{"formula": "In₂Ba₃O₆", "sg": "#139", "xc": "DFT (PBEsol)", "unit cell volume (22 atoms) [Å³]": 375.8}
{"formula": "HgSn₄SeTe₄", "sg": "#160", "xc": "r2SCAN meta-GGA", "volume of the conventional unit cell (hexagonal axes) [Å³]": 918.4, "number of atoms in the cell": 30}
{"formula": "Ta2V3Mo", "sg": "R-3m", "xc": "r2SCAN+SOC", "unit cell volume (hexagonal axes) [Å³]": 277.2, "number of formula units Z": 3, "volume per atom [Å³]": 15.40}
{"formula": "ordered InAs₀.₃₇₅Sb₀.₆₂₅", "sg": "#8", "xc": "DFT (PBEsol)", "cell volume V [Å³]": 1030, "number of atoms in the cell": 32}